SevenNet-l3i5 (machine-learned potential) run on Cs₂AgTiF₆ (space group Fm-3m, #225) finished: unit cell volume (40 atoms) = 903.5 Å³
r2SCAN meta-GGA run on Nb₂VN₃ (space group Amm2, #38) finished: unit cell volume (12 atoms) = 121.4 Å³
r2SCAN meta-GGA run on ZrRh₆Au₂ (space group Immm, #71) finished: unit cell volume = 274.4 Å³, number of formula units Z = 2, volume per atom = 15.24 Å³
PET-OMAD-S (machine-learned potential) run on CuIn2Sn2 (space group Fmm2) finished: unit cell volume = 450.9 Å³, number of atoms in the cell = 20
MACE-MPA-0 (machine-learned potential) run on HfZrTi2O8 (space group I-4) finished: unit cell volume = 265.1 Å³, number of atoms in the cell = 24, volume per atom = 11.05 Å³
r²SCAN+U run on GaCrF₄ (space group C2/c, #15) finished: unit cell volume (24 atoms) = 321.8 Å³
r2SCAN meta-GGA run on Rb₆H₄ClF (space group C2/m, #12) finished: unit cell volume = 667.2 Å³, number of formula units Z = 2
DFT (PBE) run on Zr₈Fe₃Sb (space group P422, #89) finished: unit cell volume (Z = 1) = 240.0 Å³, volume per atom = 20.00 Å³
r2SCAN meta-GGA run on marcasite-type OsAs₂ finished: unit cell volume (6 atoms) = 101.9 Å³
r²SCAN+U run on CuAlSiO₄ (space group R3, #146) finished: unit cell volume (hexagonal axes) = 1512 Å³, number of atoms in the cell = 126
HSE06+D3 run on LaMgNTe (space group R3m, #160) finished: unit cell volume (hexagonal axes) = 276.8 Å³, number of formula units Z = 3
r2SCAN meta-GGA run on Hg₃CdSe₂Te₂ (space group R3m, #160) finished: unit cell volume (hexagonal axes, 24 atoms) = 778.4 Å³, volume per atom = 32.43 Å³
DFT (PBE) run on pyrite-type rhodium diselenide finished: unit cell volume (12 atoms) = 225.1 Å³
r2SCAN meta-GGA run on IrCu₁₁ (space group P-62m, #189) finished: unit cell volume = 141.8 Å³, number of formula units Z = 1
WC run on zinc-blende InP (space group F-43m) finished: unit cell volume (8 atoms) = 203.2 Å³, volume per atom = 25.40 Å³
HISS run on MgHfAsP (space group P2/m) finished: unit cell volume (Z = 2) = 156.8 Å³
r2SCAN meta-GGA run on NbV₆Mo₂ (space group C2/m, #12) finished: unit cell volume (18 atoms) = 257.9 Å³
r²SCAN+rVV10 run on Zn₂NCl (space group Pna2₁, #33) finished: unit cell volume = 262.1 Å³, number of atoms in the cell = 16
r2SCAN meta-GGA run on Ga₃AlPAs₃ (space group P3m1, #156) finished: unit cell volume = 177.2 Å³, number of formula units Z = 1
DFT (PBEsol) run on Ga₅Al₂PAs₆ (space group R3m, #160) finished: unit cell volume (hexagonal axes, 42 atoms) = 940.3 Å³
r2SCAN meta-GGA run on Ba2Cu5Si4 (space group C2/m) finished: unit cell volume = 432.1 Å³, number of formula units Z = 2
r2SCAN meta-GGA run on Ba₄GaTaO₈ (space group Cmmm, #65) finished: unit cell volume (Z = 2) = 439.0 Å³
DFT (PBEsol) run on TaCo₂Sb₂ (space group P-3m1, #164) finished: unit cell volume = 98.94 Å³, number of atoms in the cell = 5
MS0 run on indium monobismuthide (space group Fm-3m, #225) finished: unit cell volume (Z = 4) = 239.3 Å³
r2SCAN meta-GGA run on Ta₄ReWMnV (space group Pmm2, #25) finished: unit cell volume (Z = 3) = 377.7 Å³
DFT (PBEsol) run on RhAuP₂O₈ (space group C2/m, #12) finished: unit cell volume (Z = 2) = 288.4 Å³
DFT (PBE) run on KTaO3 (space group R3m) finished: unit cell volume (hexagonal axes) = 196.5 Å³, number of formula units Z = 3
r2SCAN meta-GGA run on Sn₆CSe₂ (space group C2/m, #12) finished: unit cell volume = 451.4 Å³, number of formula units Z = 2
r²SCAN+rVV10 run on ZrTa₂C₂ (space group R-3m, #166) finished: unit cell volume (hexagonal axes, 15 atoms) = 201.3 Å³
r2SCAN meta-GGA run on K₆SeS₂ (space group Immm, #71) finished: unit cell volume (18 atoms) = 632.2 Å³, volume per atom = 35.12 Å³
DFT (PBEsol) run on Mg₃SnO₄ (space group Pm-3m, #221) finished: unit cell volume (Z = 1) = 93.38 Å³
DFT (PBEsol) run on Sc4BAs2 (space group I4/mmm) finished: unit cell volume (14 atoms) = 266.6 Å³